{"formula": "intermetallic YCoGa5", "sg": "P4/mmm, tetragonal", "case": "(001) biaxial strain, ε = +1.5%", "xc": "r2SCAN meta-GGA", "strain normal to the (001) plane [%]": -0.870}
{"formula": "La6Rh2IrN", "sg": "R3", "xc": "r2SCAN meta-GGA", "resistivity times mean free path along worst axis [×10⁻¹⁶ Ω m²]": 229}